First-principles data

r²SCAN+rVV10 run on Cd(O2)Cl2 (C2/m) finished: formation energy = -0.88 eV per atom